DFT results

At the GGA-PBE level, Cl7 Nb3 Se5 (P2_1/m, no. 11) (remark: it relaxed far from the starting structure) shows a formation energy of -1.0 eV per atom.
At the r²SCAN shifted to the HSE06 gap level, Ba1 K2 Mo2 O8 (R-3m, no. 166) shows a direct absorption onset at α = 1 μm⁻¹ of 6.13 eV, a calculated absorption onset relative to the band gap of 0.15 eV, a direct absorption onset at α = 10 μm⁻¹ of 6.15 eV, a coefficient of direct absorption for 589 nm light of 0.00 per μm and an ideal solar cell efficiency for a 0.5 μm thick absorber with direct absorption only of 0.0 %.
According to r²SCAN+U, As1 Mn1 O6 Zn1 (P-31c, no. 163) has a total magnetic moment per atom of 0.2 μB/atom.
According to r2SCAN meta-GGA, Ba1 La1 Sn1 (I4/mmm, no. 139) has a mean ε2 over 800–2500 nm (interband only, no Drude term) of 18.
According to GGA-PBEsol, Ga1 In3 P3 Sb1 (R3m, no. 160) (uniaxial strain ∥ [1-100]: -1.5%) has a lowest Γ-point phonon frequency excluding acoustic modes (imaginary reported as negative) of 36.91 cm^-1.
According to MACE-MPA-0 (machine-learned potential), O6 Sn2 Zr1 (P-31m, no. 162) (remark: without LO-TO splitting) has an ω_max(Γ) of 670 cm^-1.
According to r²SCAN+rVV10, the (310) surface of NbCu3Po4 (P-43m) (remark: may be polar) has a surface formation energy of 0.7 J m-2.
According to r2SCAN meta-GGA, the (001) surface of Fe5B2P (I4/mcm) (ending in P over 2 Fe and, on the other side, ending in 2 Fe over FeB2) has a surface energy γ̄ (mean of top and bottom surfaces) of 1.93 J m-2 and an average of the principal surface stresses (mean of both faces, tension positive) of 1.3 N/m.
At the HSE06 hybrid DFT level, L12 Pt3In (Pm-3m, no. 221) (uniaxial strain ∥ [111]: +1.5%) shows a lowest Γ-point phonon frequency excluding acoustic modes (imaginary reported as negative) of 100.1 cm^-1.
At the WC level, Ge2Sn2STe3 (P4/mmm) shows an atomic volume of 28 Å³ per atom.
According to r²SCAN+SOC, BiBO3 (R-3c) has a VB spin splitting of 0.00 meV, a spin-splitting coefficient αVB of 0.00 eV Å, a magnitude of the conduction-band spin splitting of 0.00 meV and a conduction-band spin-splitting coefficient α of 0.00 eV Å.
At the r²SCAN+rVV10 level, Br1 H12 N7 P2 (P-1, no. 2) shows a P 3p PDOS per atom integrated over occupied states of 1.5, a DOS-weighted average of E − E_VBM over occupied P 3p states of -6.33 eV, a N 2p PDOS per atom integrated over occupied states of 4.4, a DOS-weighted average of E − E_VBM over occupied N 2p states of -4.28 eV, a H 1s PDOS per atom integrated over occupied states of 0.5 and a DOS-weighted average of E − E_VBM over occupied H 1s states of -6.81 eV.